Computed values

We ran PBEsol on orthorhombic Ni3PtAl4 (Pmmm) and found that its softest optical mode frequency at q = 0 (negative if unstable) is 53.42 1/cm.
We ran evGW0 on orthorhombic Na2ZnSn2S6 (Fdd2) (r2SCAN+rVV10 optimized structure) and found that its calculated bandgap energy is 3.63 eV. In experiments on Na2ZnSn2S6 (Fdd2), the band gap is 2.71 eV (orthorhombic).
We ran r²SCAN on orthorhombic Fe5B6 (Cmmm) and found that its volume is 7.9 Å3/atom.
When Li2PaCl6 (P42/mnm) is calculated with r²SCAN, the enthalpy of formation is -2.17 eV per atom.
When Ga2Al4O9 (P-3c1) is calculated with r²SCAN, the splitting of the top two valence bands is 0.00 eV.
We ran r²SCAN+rVV10 on C12H19N5O2 (P-1) and found that its elastic stiffness constant C45 is -0.4 GPa, its elastic stiffness constant C46 is 5.5 GPa and its elastic stiffness constant C56 is -1.2 GPa.
We ran HSE06 on Cs2AgF5 (P4/mmm) and found that its single-crystal elastic constant C44 is 5.00 GPa, its ν (Hill average) is 0.301, its longitudinal wave speed c_L in a polycrystal is 2.515 km s⁻¹, its aggregate shear-wave velocity V_S is 1.341 km s⁻¹ and its Debye temperature Θ_D from the average sound velocity is 156.0 K.
When rhombohedral Bi2Ge2Te5 (R3m) is calculated with HSE06+SOC, the undoped a-axis Seebeck coefficient at 300 K is 54 μV/K, the undoped a-axis Seebeck coefficient at 600 K is 11 μV/K and the undoped a-axis Seebeck coefficient at 900 K is -19 μV/K.